First-principles data

Crystal & Space group & Functional & Remark & Result \\
\hline
Sc4V2O9 & P-3c1 & DFT (r2SCAN) & the magnetic order is undecided & magnetic moment 4.00 μB/formula unit \\
CrPt5 & P4/mmm & DFT (LDA) & another spin order may be lower & magnetic moment per formula unit 0.70 μB \\
tetragonal thorium manganese cobalt arsenide (ThMnCoAs$_2$) & I4/mmm & DFT (r2SCAN) & - & magnetic moment 0.00 μB/formula unit \\
orthorhombic Y$_2$CrSbO$_7$ & Imma & r2SCAN+U & - & magnetic moment 3.00 μB/formula unit \\
orthorhombic Sc$_{12}$Ni$_5$Al intermetallic & Immm & DFT (r2SCAN) & - & total spin moment 0.00 μB/formula unit \\
Ge2BiP3 & Pnma & r2SCANh & - & total magnetic moment 0.00 μB/formula unit \\
Zr3Mo2Si3 & P63/mcm & DFT (r2SCAN) & - & net moment per formula unit 0.00 μB \\
Li3BN2 & C2/m & DFT (LDA) & - & magnetic moment per formula unit 0.00 μB \\
rhombohedral NiSiO$_3$ & R$\bar{3}$ & r2SCAN+U+rVV10 & - & magnetic moment per formula unit 0.00 μB \\
orthorhombic molybdenum fluoride (MoF$_3$) & Pnma & DFT (r2SCAN) & - & total magnetic moment per formula unit 0.00 μB \\
trigonal Hf$_2$VS$_2$Se$_4$ & P3m1 & rev-vdW-DF2 & another spin order may be lower & net moment 1.06 μB/formula unit \\
tetragonal praseodymium nickel silicide (PrNiSi) & P4/nmm & HISS & another spin order may be lower & net magnetic moment 2.47 μB/formula unit \\